DFT results

Compound & Method & Solute remaining in the grains [at%] \\
\hline
Cu with 0.2% Ta, 200 nm grains and Σ5(100) twist boundaries & PBE segregation energy in McLean's isotherm & 0.164 \\